Computed values

Cu2Ga2STe3 in Pc, P1 ordering, 42% unlike pairs
functional: LDA
remark: doubtful: it includes the strain energy of another functional's geometry
ΔE relative to the C2 configuration: 6.394 meV per atom

Ti-Co compound Ti3Co2 in P4/mmm
functional: r2SCAN
spontaneous magnetization: 0.27 T
spin polarisation P(EF): 48 %

Gd-Au compound GdAu in Cmcm
functional: r2SCAN
worst-axis resistivity scaling figure of merit ρ0 × λ: 20.6 ×10⁻¹⁶ Ω m²

DyMn2Si2 in I4/mmm
functional: r2SCAN
plasma energy ħω_p: 3.34 eV
√⟨v_F²⟩: 4.26 ×10⁵ m/s
bulk resistivity × electron mean free path: 19.1 ×10⁻¹⁶ Ω m²
smallest principal plasma frequency: 3.21 eV
max. plasma freq.: 3.59 eV
ρ0λ along the best axis: 17.9 ×10⁻¹⁶ Ω m²